We ran DFT-PBE on Eu4Cl5F3 in P-43m (remark: another spin order may be lower) and found that its total spin moment per formula unit is 28.00 μB.
When monoclinic ZnHf4C3Te in P2_1/m is calculated with DFT-r2SCAN, the total spin moment per formula unit is 0.00 μB.
We ran r²SCAN+rVV10 on monoclinic C5H5NBrCl in P2_1/m and found that its total spin moment per formula unit is 0.00 μB.
When MnCo2Ge in Fm-3m is calculated with WC, the total spin moment per formula unit is 5.0 μB.
When ScCoGa5 in P4/mmm is calculated with DFT-r2SCAN, the total spin moment per formula unit is 0.00 μB.
When cubic GaCuCoV in F-43m is calculated with DFT-r2SCAN, the total spin moment per formula unit is 0.00 μB.
We ran DFT-PBEsol on tetragonal CoMo2Ti3 in P4/mmm and found that its total spin moment per formula unit is 0.25 μB.
We ran DFT-HSE06 on monoclinic Ga2Sr3N4 in C2/c and found that its total spin moment per formula unit is 0.00 μB.
We ran DFT-HSE06 on rhombohedral RuTlO3 in R-3 and found that its total spin moment per formula unit is 0.00 μB.
We ran rev-vdW-DF2 on NaRu2As2 in I4/mmm and found that its total spin moment per formula unit is 0.00 μB.
We ran rev-vdW-DF2 on rhombohedral MnCa2Br6 in R-3 (remark: another spin order may be lower) and found that its total spin moment per formula unit is 5.00 μB.
When BaSrPb2Sn2 in P2/m is calculated with r²SCAN+rVV10, the total spin moment per formula unit is 0.00 μB.
When rhombohedral Ni3Co3Fe in R3 is calculated with DFT-r2SCAN, the total spin moment per formula unit is 10.23 μB.
We ran r²SCAN+U+rVV10 on monoclinic PdCoBr4 in C2/c and found that its total spin moment per formula unit is 0.00 μB.
We ran DFT-r2SCAN on monoclinic Li4As2Se3 in P2/c and found that its total spin moment per formula unit is 0.00 μB.
When monoclinic WAl16Ga8In7O48 in C2 is calculated with DFT-r2SCAN (remark: the magnetic order is undecided), the total spin moment per formula unit is 3.00 μB.
When rhombohedral Cr6PdS8 in R-3 is calculated with DFT-r2SCAN, the total spin moment per formula unit is 0.00 μB.
We ran mBEEF on monoclinic NiAu6Fe2 in C2/m (remark: another spin order may be lower) and found that its total spin moment per formula unit is 7.52 μB.
When hexagonal FeK6O4 in P6_3mc is calculated with PBE+U (remark: another spin order may be lower), the total spin moment per formula unit is 4.75 μB.
We ran vdW-DF2 on hexagonal VCsCl3 in P6_3/mmc (remark: doubtful: the run may have ended in a false, metastable or unconverged electronic or spin state; other calculations of this phase find no net moment) and found that its total spin moment per formula unit is 2.2 μB.
When orthorhombic Mo3B in Cmcm is calculated with DFT-r2SCAN, the total spin moment per formula unit is 0.00 μB.
When rhombohedral Ni2ScY2 in R-3 is calculated with BEEF-vdW, the total spin moment per formula unit is 0.00 μB.
We ran PBE+U on rhombohedral V2CaBa2O8 in R-3m and found that its total spin moment per formula unit is 0.00 μB.
We ran DFT-PBE on tetragonal NbKAs2 in I-42d and found that its total spin moment per formula unit is 0.00 μB.